Simulation summary

Q: What does r²SCAN+rVV10 give for bismuth sulfide (100) with a palladium(110) overlayer?
A: The smallest cross-interface atomic separation is 2.28 Å and the interfacial dipole shift is 0.09 eV.

Task: estimate the r²SCAN+rVV10 result for Bi2Te2S(0001) with a tetragonal molybdenum dioxide (101) overlayer.
Answer: smallest cross-interface atomic separation 2.83 Å and interfacial dipole shift -0.701 eV

Q: What does r²SCAN+rVV10 give for yttrium orthoaluminate (100) with an indium(110) overlayer?
A: The smallest cross-interface atomic separation is 2.30 Å and the interfacial dipole shift is 0.76 eV.

Task: estimate the r²SCAN+rVV10 result for gadolinium niobate (010) with a nickel monoaluminide (110) overlayer, coincidence cell 2.
Answer: smallest cross-interface atomic separation 1.89 Å and interfacial dipole shift 1.16 eV

Task: estimate the r²SCAN+rVV10 result for P63/mmc Sr(0001) on I4/mmm Ba4As2O(001).
Answer: smallest cross-interface atomic separation 3.12 Å and interfacial dipole shift 0.940 eV

Task: estimate the r²SCAN+rVV10 result for Fd-3m HfMo2(100) on Pbca ZnAs(100).
Answer: smallest cross-interface atomic separation 2.48 Å and interfacial dipole shift -1.49 eV

Q: What does r²SCAN+rVV10 give for potassium tetrafluoroaluminate (001) with a titanium monosilicide (210) overlayer?
A: The smallest cross-interface atomic separation is 3.43 Å and the interfacial dipole shift is 0.81 eV.

Task: estimate the r²SCAN+rVV10 result for tetragonal zirconia(100) with a ThGe(100) overlayer.
Answer: smallest cross-interface atomic separation 2.12 Å and interfacial dipole shift 1.32 eV

Task: estimate the r²SCAN+rVV10 result for Fm-3m Ag(111) on Immm LiC(101).
Answer: smallest cross-interface atomic separation 2.76 Å and interfacial dipole shift 1.61 eV

Task: estimate the r²SCAN+rVV10 result for Cmcm YSi(001) on Pmc21 AlGaN2(010) [wurtzite (10-10)].
Answer: smallest cross-interface atomic separation 2.27 Å and interfacial dipole shift -1.21 eV

Q: What does r²SCAN+rVV10 give for Pm-3m RuAl(100) on C2/m Y2Si2O7(010)?
A: The smallest cross-interface atomic separation is 2.07 Å and the interfacial dipole shift is 1.95 eV.

Q: What does r²SCAN+rVV10 give for silver aluminum selenide (110) with a Nb5Se4(110) overlayer, coincidence cell 2?
A: The smallest cross-interface atomic separation is 2.48 Å and the interfacial dipole shift is -1.00 eV.

Q: What does r²SCAN+rVV10 give for Zn2PN3(100) with a titanium disilicide (010) [Fddd] overlayer?
A: The smallest cross-interface atomic separation is 1.82 Å and the interfacial dipole shift is 0.89 eV.

Task: estimate the r²SCAN+rVV10 result for YAG(110) with a calcium oxide (100) overlayer.
Answer: smallest cross-interface atomic separation 1.78 Å

Task: estimate the r²SCAN+rVV10 result for Ba2ZnAs2(010) with a titanium nitride (100) overlayer.
Answer: smallest cross-interface atomic separation 2.98 Å and interfacial dipole shift 0.718 eV

Q: What does r²SCAN+rVV10 give for sodium oxide (110) with a neodymium monoselenide (100) overlayer?
A: The smallest cross-interface atomic separation is 2.17 Å and the interfacial dipole shift is 1.09 eV.